Computed values

Calculations on Pt4HgS5 in C2/c with r2SCAN+rVV10 yield an E_f of -0.45 eV/atom.
With r2SCAN meta-GGA, we obtain for VWHfC3 in P3m1 an E_f of -0.50 eV/atom.
With r2SCAN meta-GGA, we obtain for CaZnBeN2 in P3m1 an E_f of -0.72 eV/atom.
With r2SCAN+rVV10, we obtain for CsBi2Br7 in P-1 an E_f of -1.10 eV/atom.
Calculations on Ti2CSb2 in R-3m with r2SCAN+rVV10 yield an E_f of -0.56 eV/atom.
Calculations on Co2Ba2O5 in Cc with r2SCAN+U yield an E_f of -2.06 eV/atom.
Calculations on W3Ta4C4 in I4/mmm with DFT (PBE) yield an E_f of -0.42 eV/atom.
With r2SCAN meta-GGA, we obtain for PdSr2Ge2O7 in C2/c an E_f of -2.05 eV/atom.
With r2SCAN meta-GGA, we obtain for Cs4P2O7 in Amm2 an E_f of -2.37 eV/atom.
Calculations on Au2PtSc3 in P-3m1 with DFT-LDA yield an E_f of -0.98 eV/atom.
With r2SCAN meta-GGA, we obtain for vacancy-ordered double perovskite PtRb2Cl6 an E_f of -1.48 eV/atom. As measured, it has a formation enthalpy of -1245.6 kJ/mol (298 K).
Calculations on Fe2CuPtNi4 in P2/m (2 + 2 superlattice) with DFT (PBE) yield an E_f of -0.02 eV/atom.
Calculations on AlIn2ClF4 in P2 with r2SCAN+rVV10 yield an E_f of -2.64 eV/atom.
With r2SCAN meta-GGA, we obtain for C15 Pt2Ca in Fd-3m an E_f of -1.02 eV/atom.
With r2SCAN meta-GGA, we obtain for Cd6Ga7Nb3O24 in R-3c an E_f of -2.06 eV/atom.
Calculations on PdMgS2Cl2 in P-3m1 with optB86b-vdW yield an E_f of -1.16 eV/atom.
Calculations on BPS4 in I222 with r2SCAN+rVV10 yield an E_f of -0.35 eV/atom.
Calculations on SrZnSi in P63/mmc with r2SCAN+rVV10 yield an E_f of -0.52 eV/atom.
Calculations on AlCuNi in P3m1 with SevenNet-0 (machine-learned potential) yield an E_f of -0.21 eV/atom.
With r2SCAN+U+rVV10, we obtain for MnBr2 in Pnnm an E_f of -1.22 eV/atom. Experimentally, MnBr2 (trigonal, P-3m1) has a formation enthalpy of -379 kJ/mol, or -1.31 eV/atom (298 K).
With r2SCAN+U, we obtain for alpha-FeBiO3 an E_f of -1.53 eV/atom.
Calculations on Mn3CrO8 in P1 with r2SCAN+U yield an E_f of -1.87 eV/atom.
Calculations on CuPtSc in Pnma with r2SCAN meta-GGA yield an E_f of -0.83 eV/atom.
Calculations on KNaCu4S4 in P2/m with rev-vdW-DF2 yield an E_f of -0.54 eV/atom.